Simulation summary

NbP(101) (I4_1md)/CaP(10-10) (P-62m); r2SCAN+rVV10 (remark: this method failed a lab check: work of separation); W_sep: 1.89 J/m²
Pm-3m LaPd3(110) on R-3c LaAlO3(11-20); r2SCAN+rVV10 (remark: this method failed a lab check: work of separation); W_sep: 1.47 J/m²
NiAl(110)/spinel-type MgAl2O4(001); r2SCAN+rVV10 (remark: this method failed a lab check: a work of adhesion's change between two substrates); W_sep: 0.59 J/m²; work of adhesion (capped at twice the metal surface energy): 0.59 J/m²; wetting angle: 135 °
BaSnO3(100) (Pm-3m)/Al2O3(100) (C2/m); r2SCAN+rVV10; W_sep: 2.07 J/m²; shortest interatomic distance across the interface: 1.93 Å; interface dipole (ID): -0.75 eV